Simulation summary

## GeMgO3 ilmenite
HSE06 hybrid DFT results
ε_∞: 3.30
refraction index: 1.82
birefringence δ: 0.076
reflectivity below the band gap: 0.084
electronic polarizability: 5.02 Å³ per formula unit
measured: GeMgO3 (phase not stated): refractive index 1.759 (at 589 nm, greatest principal value)

## AgGaS3Zn (Cm)
HSE06 hybrid DFT results
ε_∞: 5.60
refraction index: 2.37
birefringence δ: 0.045
reflectivity below the band gap: 0.165
electronic polarizability: 18.1 Å³ per formula unit